DFT results

Ni<sub>2</sub>Fe<sub>5</sub> [I4/mmm, no. 139] was studied in r²SCAN, where its volume of the conventional unit cell (Z = 2) equals 160.4 Å³.

Within Stillinger-Weber (force field), HgCdS<sub>2</sub> [Pmn2<sub>1</sub>, no. 31] is found to have a volume of the conventional unit cell of 199.8 Å³, a number of formula units Z of 2 and a volume per atom of 24.98 Å³.

BeSrRb<sub>2</sub>H<sub>6</sub> [P2<sub>1</sub>, no. 4] was studied in r²SCAN, where its volume of the conventional unit cell equals 1301 Å³, its number of atoms in the cell equals 80 and its volume per atom equals 16.26 Å³.

Within PBEsol, Ba3GeS4 [P4/mmm] is found to have a volume of the conventional unit cell of 234.6 Å³ and a number of atoms in the cell of 8.

Within rigid-ion Morse (force field), MgZnO2 [Cm] is found to have a volume of the conventional unit cell of 189.5 Å³ and a number of formula units Z of 4.

Ni<sub>2</sub>PdCo [P4/mmm, no. 123] was studied in PET-OMat-S (machine-learned potential), where its volume of the conventional unit cell (Z = 1) equals 48.17 Å³.

Li<sub>3</sub>NaS<sub>4</sub> [C222, no. 21] was studied in vdW-DF3-opt1, where its volume of the conventional unit cell equals 356.8 Å³ and its number of formula units Z equals 2.

O [P4<sub>2</sub>/mnm, no. 136] was studied in HSE06+D3(BJ), where its volume of the conventional unit cell equals 84.14 Å³ and its number of atoms in the cell equals 4.

Within r²SCAN+rVV10, rock-salt GeS is found to have a volume of the conventional unit cell (8 atoms) of 155.0 Å³ and a volume per atom of 19.37 Å³.

thortveitite-type Sc<sub>2</sub>Si<sub>2</sub>O<sub>7</sub> was studied in CHGNet 0.3.0+D3(BJ) (machine-learned potential), where its volume of the conventional unit cell (Z = 2) equals 254.6 Å³.

Zn<sub>2</sub>CdMg<sub>2</sub>Se<sub>5</sub> [I-4m2, no. 119] was studied in HSE06, where its volume of the conventional unit cell equals 511.0 Å³ and its number of atoms in the cell equals 20.

Ag<sub>8</sub>Cu<sub>4</sub>La [I4/mmm, no. 139] was studied in r²SCAN, where its volume of the conventional unit cell (Z = 2) equals 440.7 Å³ and its volume per atom equals 16.95 Å³.

V<sub>4</sub>LaSr<sub>7</sub>O<sub>16</sub> [P4mm, no. 99] was studied in r²SCAN, where its volume of the conventional unit cell equals 368.8 Å³ and its number of formula units Z equals 1.

RuBi2 [Pnnm] was studied in SCAN, where its volume of the conventional unit cell (6 atoms) equals 142.3 Å³.

Within r²SCAN, NaInSn [F-43m] is found to have a volume of the conventional unit cell of 340.3 Å³, a number of formula units Z of 4 and a volume per atom of 28.36 Å³.

Within r²SCAN+rVV10, C<sub>15</sub>H<sub>10</sub>BrClO<sub>3</sub>S [P-1, no. 2] is found to have a volume of the conventional unit cell of 695.6 Å³ and a number of atoms in the cell of 62.